Simulation summary

Task: estimate the PET-OMat-S (machine-learned potential) result for Ni4CuAuAl10 (C2).
Answer: cell volume V (32 atoms) 444.6 Å³

Task: estimate the bond-order (force field) result for CdZnTe2 (P3m1).
Answer: cell volume V 122.8 Å³ and number of atoms in the cell 4

Q: What does WC give for LiMoOsIn (F-43m)?
A: The cell volume V is 243.6 Å³, the number of atoms in the cell is 16 and the volume per atom is 15.23 Å³.

Task: estimate the DFT (r2SCAN) result for Cs4Mn3F13 (P4/mmm).
Answer: cell volume V 352.8 Å³ and number of formula units Z 1

Q: What does PET-MAD-S 1.6 (machine-learned potential) give for LuYOsAg (F-43m)?
A: The cell volume V (Z = 4) is 331.0 Å³.

Task: estimate the DFT (r2SCAN) result for Mg2ZrSn (P4/nmm).
Answer: cell volume V 183.9 Å³ and number of atoms in the cell 8

Task: estimate the PET-MAD-S 1.6 (machine-learned potential) result for Li9NTe3 (Pm-3m).
Answer: cell volume V 225.5 Å³ and number of formula units Z 1

Task: estimate the PBE+D3 result for SnGeSe4 (P-3m1).
Answer: cell volume V 295.3 Å³ and number of formula units Z 2

Q: What does PET-OMAD-S (machine-learned potential) give for Cd2SeTe (R3m)?
A: The cell volume V (hexagonal axes) is 373.4 Å³, the number of formula units Z is 3 and the volume per atom is 31.12 Å³.

Q: What does r2SCAN+D3(BJ) give for PtSeSO8 (Cm) (remark: doubtful: it relaxed to a cell whose proportions differ from the given one's by over 8%)?
A: The cell volume V is 299.3 Å³, the number of formula units Z is 2 and the volume per atom is 13.61 Å³.

Task: estimate the DFT (r2SCAN) result for NbV5 (Cmmm).
Answer: cell volume V (12 atoms) 169.3 Å³

Task: estimate the DFT-PBEsol result for PbSi2C3 (P6_3mc).
Answer: cell volume V 152.2 Å³, number of formula units Z 2 and volume per atom 12.68 Å³